First-principles data

Cs<sub>2</sub>BaSrF<sub>6</sub> [P2<sub>1</sub>/c, no. 14] by r²SCAN shifted to the HSE06 gap → onset of direct absorption at 1 per μm 8.37 eV, calculated onset above band gap 0.28 eV, onset of direct absorption at 10 per μm 9.26 eV, direct absorption at 589 nm 0.00 per μm, efficiency of an ideal solar cell 0.5 μm thick by direct absorption 0.0 %
KCrW<sub>2</sub>O<sub>8</sub> [P-3m1, no. 164] by r²SCAN+U shifted to the HSE06 gap → onset of direct absorption at 1 per μm 4.89 eV, calculated onset above band gap 0.22 eV, onset of direct absorption at 10 per μm 5.51 eV, direct absorption at 589 nm 0.00 per μm, efficiency of an ideal solar cell 0.5 μm thick by direct absorption 0.0 %
C<sub>8</sub>H<sub>16</sub>Br<sub>2</sub>S<sub>2</sub>Se [C2/c, no. 15] by r²SCAN+rVV10 shifted to the HSE06 gap → onset of direct absorption at 1 per μm 3.29 eV, calculated onset above band gap 0.18 eV, onset of direct absorption at 10 per μm 3.51 eV, direct absorption at 589 nm 0.00 per μm, efficiency of an ideal solar cell 0.5 μm thick by direct absorption 2.3 %
Ca(SH)I [P6<sub>3</sub>mc, no. 186] by r²SCAN+rVV10 shifted to the HSE06 gap → onset of direct absorption at 1 per μm 5.29 eV, calculated onset above band gap 0.53 eV, onset of direct absorption at 10 per μm 5.49 eV, direct absorption at 589 nm 0.00 per μm, efficiency of an ideal solar cell 0.5 μm thick by direct absorption 0.0 %
RbVF<sub>4</sub> [C2/c, no. 15] by r²SCAN+U shifted to the HSE06 gap → onset of direct absorption at 1 per μm 3.57 eV, calculated onset above band gap 0.06 eV, onset of direct absorption at 10 per μm 3.62 eV, direct absorption at 589 nm 0.00 per μm, efficiency of an ideal solar cell 0.5 μm thick by direct absorption 0.8 %
C<sub>7</sub>H<sub>14</sub>O<sub>6</sub> [C2, no. 5] by r²SCAN+rVV10 shifted to the HSE06 gap → onset of direct absorption at 1 per μm 6.81 eV, calculated onset above band gap 0.18 eV, onset of direct absorption at 10 per μm 8.33 eV, direct absorption at 589 nm 0.00 per μm, efficiency of an ideal solar cell 0.5 μm thick by direct absorption 0.0 %
Li<sub>3</sub>In(AsO<sub>4</sub>)<sub>2</sub> [C2/m, no. 12] by r²SCAN shifted to the HSE06 gap → onset of direct absorption at 1 per μm 5.08 eV, calculated onset above band gap 0.60 eV, onset of direct absorption at 10 per μm 5.90 eV, direct absorption at 589 nm 0.00 per μm, efficiency of an ideal solar cell 0.5 μm thick by direct absorption 0.0 %
lanthanum selenate [C2/c, no. 15] by r²SCAN shifted to the HSE06 gap → onset of direct absorption at 1 per μm 6.55 eV, calculated onset above band gap 0.37 eV, onset of direct absorption at 10 per μm 7.01 eV, direct absorption at 589 nm 0.00 per μm, efficiency of an ideal solar cell 0.5 μm thick by direct absorption 0.0 %
Na2CuFeF7 [Cc] by r²SCAN+U shifted to the HSE06 gap → onset of direct absorption at 1 per μm 4.04 eV, calculated onset above band gap 0.00 eV, onset of direct absorption at 10 per μm 4.82 eV, direct absorption at 589 nm 0.00 per μm, efficiency of an ideal solar cell 0.5 μm thick by direct absorption 0.0 %
KCu<sub>2</sub>Mg<sub>2</sub>V<sub>3</sub>O<sub>12</sub> [C2/c, no. 15] by r²SCAN shifted to the HSE06 gap → onset of direct absorption at 1 per μm 3.61 eV, calculated onset above band gap 0.14 eV, onset of direct absorption at 10 per μm 3.67 eV, direct absorption at 589 nm 0.00 per μm, efficiency of an ideal solar cell 0.5 μm thick by direct absorption 0.7 %
Ac<sub>2</sub>HfP<sub>2</sub>N<sub>6</sub> [R-3m, no. 166] by r²SCAN shifted to the HSE06 gap → onset of direct absorption at 1 per μm 3.70 eV, calculated onset above band gap 0.87 eV, onset of direct absorption at 10 per μm 4.29 eV, direct absorption at 589 nm 0.00 per μm, efficiency of an ideal solar cell 0.5 μm thick by direct absorption 0.5 %
CALYO [I4mm, no. 107] by r²SCAN shifted to the HSE06 gap → onset of direct absorption at 1 per μm 6.24 eV, calculated onset above band gap 1.10 eV, onset of direct absorption at 10 per μm 6.99 eV, direct absorption at 589 nm 0.00 per μm, efficiency of an ideal solar cell 0.5 μm thick by direct absorption 0.0 %
CsGaZrBr<sub>6</sub> [P-31c, no. 163] by r²SCAN+rVV10 shifted to the HSE06 gap → onset of direct absorption at 1 per μm 2.89 eV, calculated onset above band gap 0.02 eV, onset of direct absorption at 10 per μm 2.89 eV, direct absorption at 589 nm 0.00 per μm, efficiency of an ideal solar cell 0.5 μm thick by direct absorption 3.8 %
KCaScCl<sub>6</sub> [P-31c, no. 163] by r²SCAN+rVV10 shifted to the HSE06 gap → onset of direct absorption at 1 per μm 5.85 eV, calculated onset above band gap 0.02 eV, onset of direct absorption at 10 per μm 5.86 eV, direct absorption at 589 nm 0.00 per μm, efficiency of an ideal solar cell 0.5 μm thick by direct absorption 0.0 %
C<sub>17</sub>H<sub>10</sub>ClF<sub>4</sub>N<sub>3</sub> [P-1, no. 2] by r²SCAN+rVV10 shifted to the HSE06 gap → onset of direct absorption at 1 per μm 3.88 eV, calculated onset above band gap 0.02 eV, onset of direct absorption at 10 per μm 3.88 eV, direct absorption at 589 nm 0.00 per μm, efficiency of an ideal solar cell 0.5 μm thick by direct absorption 0.1 %
NaPrP2S6 [P21/c] by r²SCAN shifted to the HSE06 gap (remark: 4f levels left out) → onset of direct absorption at 1 per μm 3.94 eV, calculated onset above band gap 0.12 eV, onset of direct absorption at 10 per μm 4.11 eV, direct absorption at 589 nm 0.00 per μm, efficiency of an ideal solar cell 0.5 μm thick by direct absorption 0.1 %
KPbB<sub>5</sub>O<sub>9</sub> [P2<sub>1</sub>/c, no. 14] by r²SCAN shifted to the HSE06 gap + SOC → onset of direct absorption at 1 per μm 5.41 eV, calculated onset above band gap 0.00 eV, onset of direct absorption at 10 per μm 5.60 eV, direct absorption at 589 nm 0.00 per μm, efficiency of an ideal solar cell 0.5 μm thick by direct absorption 0.0 %
PuB<sub>2</sub>O<sub>6</sub> [C2, no. 5] by r²SCAN+rVV10 shifted to the HSE06 gap → onset of direct absorption at 1 per μm 3.41 eV, calculated onset above band gap 0.06 eV, onset of direct absorption at 10 per μm 4.40 eV, direct absorption at 589 nm 0.00 per μm, efficiency of an ideal solar cell 0.5 μm thick by direct absorption 1.4 %
Rb3Ac2BiS6 [C2/m] by r²SCAN+rVV10 shifted to the HSE06 gap → onset of direct absorption at 1 per μm 3.93 eV, calculated onset above band gap 0.17 eV, onset of direct absorption at 10 per μm 4.08 eV, direct absorption at 589 nm 0.00 per μm, efficiency of an ideal solar cell 0.5 μm thick by direct absorption 0.1 %
NaZnGaBr4 [P21/m] by r²SCAN+rVV10 shifted to the HSE06 gap → onset of direct absorption at 1 per μm 4.23 eV, calculated onset above band gap 0.24 eV, onset of direct absorption at 10 per μm 4.53 eV, direct absorption at 589 nm 0.00 per μm, efficiency of an ideal solar cell 0.5 μm thick by direct absorption 0.0 %
In<sub>2</sub>GeF<sub>6</sub> [P-3m1, no. 164] by r²SCAN shifted to the HSE06 gap → onset of direct absorption at 1 per μm 4.67 eV, calculated onset above band gap 0.16 eV, onset of direct absorption at 10 per μm 4.86 eV, direct absorption at 589 nm 0.00 per μm, efficiency of an ideal solar cell 0.5 μm thick by direct absorption 0.0 %
TlNdP<sub>2</sub>S<sub>7</sub> [P2<sub>1</sub>/c, no. 14] by r²SCAN+rVV10 shifted to the HSE06 gap (remark: 4f levels left out) → onset of direct absorption at 1 per μm 3.60 eV, calculated onset above band gap 0.25 eV, onset of direct absorption at 10 per μm 3.94 eV, direct absorption at 589 nm 0.00 per μm, efficiency of an ideal solar cell 0.5 μm thick by direct absorption 1.0 %
CeHf<sub>3</sub>O<sub>8</sub> [P-1, no. 2] by r²SCAN shifted to the HSE06 gap → onset of direct absorption at 1 per μm 4.01 eV, calculated onset above band gap 0.08 eV, onset of direct absorption at 10 per μm 4.19 eV, direct absorption at 589 nm 0.00 per μm, efficiency of an ideal solar cell 0.5 μm thick by direct absorption 0.0 %
CaVAs<sub>2</sub>O<sub>7</sub> [P2<sub>1</sub>/c, no. 14] by r²SCAN+U shifted to the HSE06 gap → onset of direct absorption at 1 per μm 3.79 eV, calculated onset above band gap 0.05 eV, onset of direct absorption at 10 per μm 4.90 eV, direct absorption at 589 nm 0.00 per μm, efficiency of an ideal solar cell 0.5 μm thick by direct absorption 0.2 %